Simulation summary

BiInSnGeTe6 (space group P-3), temperature: 900, bands: hse06, carriers: electrons, doping: 19 | phonons at Γ and the response to a field (r²SCAN+rVV10) | static dielectric constant εs (AMSET input): 24.6 | effective PO phonon energy ħω_PO: 15 meV